ZrSSe [P-3m1], sheet, 1 layer / rev-vdW-DF2 / cleavage energy: 0.34 J m⁻²
Bi2MoO6 [Fmm2] / r²SCAN / magnetization M: 0.00 μB per atom
hexagonal ZnLiSb [P63mc, no. 186] / HSE06, on the structure from r2SCAN+rVV10 / HSE06 electronic dielectric constant: 13.63
Cu3AgS5 [P-6m2, no. 187] / r2SCAN+rVV10 / ΔHf: -0.15 eV per atom
Hg2Ba3As4 [C2/m, no. 12] / PBE / density ρ: 6.74 g/cm³ / formation energy with respect to competing phases: -13 meV atom⁻¹ / energy of cohesion: 2.78 eV per atom / electronic density of states at the Fermi level N(EF): 0.093 per eV per atom
calcite CaCO3 [R-3c] / MS2 / calculated direct gap Eg,dir: 5.767 eV
FeTaB3 [Cmcm, no. 63] / r²SCAN / incompressibility: 269 GPa
rutile GeO2, +0.5% isotropic strain within the (001) plane / GW (G0W0 from PBEsol) / calculated band gap: 3.59 eV [lab value: unstrained GeO2 (rutile, P42/mnm): band gap 4.68 eV]
CoZr2 [I4/mcm, no. 140] / r²SCAN / modulus of the electron spin polarization P(EF): 15 %
Sn2FeZr5 [I4/mcm, no. 140], pair: Fe Sn / a learned potential, in random cells that it relaxed and DFT didn't / E_ord (MLIP): 65 meV atom⁻¹
Cr3ScSe4S2 [P-1, no. 2] / r²SCAN / magnetization M: 0.90 μB per atom
AlIrCuTi [F-43m, no. 216] / PBEsol / DOS near EF (about ±0.2 eV): 0.836 states/eV per atom / average Fermi velocity: 2.727 10⁵ m/s / arithmetic mean of the Voigt and Reuss shear moduli: 58.62 GPa / isotropic Young's modulus in the Voigt–Reuss–Hill (VRH) scheme: 159.9 GPa / C11: 225.2 GPa / C12: 180.2 GPa
W2Cs2O7 [Cmce, no. 64] / r²SCAN / high-frequency dielectric constant: 2.95 / lowest optical phonon frequency at Γ: -38 cm⁻¹ / maximum phonon frequency ω_max at Γ (with NAC): 979 cm⁻¹
Pb2CdAuO6 [Cmmm], wavelength: 633, thickness: 200 / PBEsol / CIELAB a*: 1 / CIE b*: -4 / C*: 4 / α_sol (flat surface): 72 % / daylight transmittance at a film thickness of 200 nm: 4 % / hyperbolic bandwidth: 0.56 eV
MnNa2F4 [Pbam, no. 55] / r²SCAN / ΔHf: -2.94 eV per atom
chalcopyrite AlLiTe2 / r²SCAN / calculated band gap: 2.71 eV
antifluorite Li2Se / r2SCAN+SOC / mh* (harmonic average over directions): 0.604 m0
Ba3NbN3 [P63/m] / PBEsol / density ρ: 5.46 g/cm³
GeAsSe [Pnna], sheet, 3 layers / r2SCAN+D3(BJ) / cleavage energy: 0.31 J m⁻²
CaLiSb [F-43m, no. 216] / HSE06 / volume per atom: 24.7 Å³/atom
Ga3NP2 [I-4m2, no. 119], -0.75% isotropic strain within the (001) plane / PET-OMat-S (machine-learned potential) / direction-averaged lattice contribution to the thermal conductivity at room temperature: 30.39 W m-1 K-1 / κL perpendicular to c at room temperature: 31.95 W m-1 K-1 / average lattice thermal conductivity of the isotopically pure crystal at room temperature: 31.30 W m-1 K-1
ZrFe2PbO6 [R3, no. 146] / r²SCAN / largest single-site spin moment (m_max): 3.989 μB
BeO [P42/mnm, no. 136], (001) surface, 4.0 Å thick film / HSEsol / conduction band minimum below the vacuum level: 1.61 eV [lab value: BeO (P63mc): surface electron affinity 1.5 eV]
MoCrC [Pna21] / r²SCAN / incompressibility: 223 GPa
NaYMo2O8 [I-4] / HSE06 / calculated band gap: 4.81 eV
Cu2KS2 [P42/m, no. 84] / r2SCAN+rVV10 / smallest principal plasma frequency ħω_p: 0.35 eV / α_sol (flat surface): 72 % / localized surface plasmon resonance quality factor −ε1/ε2 at 1064 nm: 1.19 / reflectance at 1064 nm: 43 % / daylight transmittance at a film thickness of 10 nm: 88 % / ΔR between polarizations at 1064 nm: 76 points
LuMg3N3 [R-3] / r²SCAN / magnetization M: 0.00 μB per atom
CrSe2O6 [P-3, no. 147] / r²SCAN / density ρ: 4.02 g/cm³ / formation energy with respect to competing phases: 78 meV atom⁻¹ / energy of cohesion: 3.98 eV per atom
EuBaS6 [P-4, no. 81] / PET-OMat / isochore slope dP/dT at room temperature computed with a machine-learned force field: 3.25 MPa/K
TaInS2 [P-6m2, no. 187] / rev-vdW-DF2 / calculated band gap: 0.00 eV
ThLiON [Pnma, no. 62] / HSE06 / calculated direct band gap: 4.45 eV
W2Na9N7 [R3, no. 146] / r²SCAN / volume per atom: 17.0 Å³/atom